| Crystal | Symmetry | Case | Functional | Remark | Result |
|---|---|---|---|---|---|
| Hg2Sb3Br | C2/c | - | r2SCAN+rVV10 | - | m$_e$* at 5° from [101] 0.21 m₀; effective mass of electrons along the crystallographic b axis 0.28 m₀; m$_e$* at 11° from [10$\bar{1}$] 1.4 m₀ |
| KCdN$_3$O$_6$ | R3, no. 146 | holes | HSE06 + SOC | - | peak τ-scaled power factor σS²/τ at room temperature 27 ×10¹⁰ W/(m K² s); peak τ-scaled power factor σS²/τ at 600 K 46 ×10¹⁰ W/(m K² s); peak τ-scaled power factor σS²/τ at 900 K 60 ×10¹⁰ W/(m K² s) |
| Mg-Cu compound Mg$_4$Cu$_3$ | P6/mmm, no. 191 | - | DFT (r2SCAN) | metallic, and in good metals electrons carry most of the heat | bulk modulus divided by modulus of rigidity 1.70; compressional wave velocity 5.50 km s⁻¹; transverse speed of sound 3.16 km s⁻¹; average speed of sound 3.51 km s⁻¹; Debye temperature θ$_D$ 411 K; minimum phonon thermal conductivity 1.0 W m⁻¹ K⁻¹ |
| Cd2ZnO3 | Imm2 | - | r2SCAN + SOC | - | hole-band spin splitting 2 meV; VB spin-splitting coefficient α 0.30 eV Å; spin splitting Δ$_{CB}$ 0.00 meV; linear spin-splitting coefficient of the conduction band 0.12 eV Å |
| La-Pd-Au compound LaPd$_9$Au$_3$ | C2/m, no. 12 | - | DFT (r2SCAN) | - | ω$_p$ 3.16 eV; root mean square (RMS) electron velocity on the Fermi surface 2.82 ×10⁵ m/s; resistivity–mean free path product (ρλ) 16.6 ×10⁻¹⁶ Ω m²; minimum plasma energy ħω_p 2.83 eV; maximum plasma energy ħω_p 3.67 eV; resistivity × MFP along the best axis 13.4 ×10⁻¹⁶ Ω m² |
| potassium cadmium arsenide KCd$_4$As$_3$ | R$\bar{3}$m, no. 166 | - | DFT (r2SCAN) | - | ΔE$_f$ -0.35 eV/atom |
| lithium barium technetium chloride Li$_2$BaTcCl$_8$ | P$\bar{1}$, no. 2 | - | r2SCAN+rVV10 | - | m$_e$* 49.00 m₀ |
| calcium bismuth oxide CaBi$_4$O$_9$ | P2/c, no. 13 | - | DFT (r2SCAN) | - | single-axis rms displacement u$_{rms}$ (Ca, 0 K) 0.049 angstrom; single-axis rms displacement u$_{rms}$ (Bi, 0 K) 0.030 angstrom; single-axis rms displacement u$_{rms}$ (O, 0 K) 0.062 angstrom |
| Ca-Pt-Al compound CaPtAl | P$\bar{6}$2m, no. 189 | - | rSCAN | - | ΔE$_f$ -0.98 eV/atom |
| BaMg3Ga2 | Immm | - | DFT (r2SCAN) | - | ω$_p$ 3.41 eV; root mean square (RMS) electron velocity on the Fermi surface 5.52 ×10⁵ m/s; resistivity–mean free path product (ρλ) 24.9 ×10⁻¹⁶ Ω m²; minimum plasma energy ħω_p 2.70 eV; maximum plasma energy ħω_p 4.42 eV; resistivity × MFP along the best axis 16.7 ×10⁻¹⁶ Ω m² |
| HgAg$_2$SiTe$_4$ | I$\bar{4}$2m, no. 121 | electrons | HSE06 + SOC | - | maximum PF/τ at room temperature with a Seebeck coefficient of at least 100 μV/K in magnitude 1.2 ×10¹⁰ W/(m K² s); maximum PF/τ at 600 K with a Seebeck coefficient of at least 100 μV/K in magnitude 13 ×10¹⁰ W/(m K² s) |
| ZnCu$_2$GeTe$_3$S | Cm, no. 8 | (010)-oriented surface | r2SCAN+rVV10 | - | surface energy per unit area 0.55 J m⁻² |
| Ti4TaNi5Sn5 | R3m | - | DFT (r2SCAN) | - | B$_0$ 142 GPa |
| Ni-Ag-Al compound NiAg$_6$Al | P4/mmm, no. 123 | - | DFT (r2SCAN) | - | mass per unit volume 9.486 g/cc; average nearest-neighbor distance 2.806 angstrom; unit-cell edge length a 4.012 angstrom; unit-cell edge length c 7.970 angstrom; mean Ag-site bond distance (CN = 12) 2.831 angstrom |
| spinel Hf$_3$N$_4$ | - | - | DFT (r2SCAN) | - | 11 component of the elastic stiffness tensor in Voigt notation 335 GPa; 12 component of the elastic stiffness tensor in Voigt notation 177 GPa; 44 component of the elastic stiffness tensor in Voigt notation 123 GPa |
| TiNiCo2 | P4/mmm | on the lattice of TiRhCo2 | DFT (r2SCAN) | doubtful | c$_{12}$ 113.7 GPa; c$_{13}$ 114.0 GPa; c$_{33}$ 181.9 GPa; c$_{44}$ 129.6 GPa; maximum atom-resolved spin moment 1.371 μ_B; VRH Poisson's ratio 0.261 |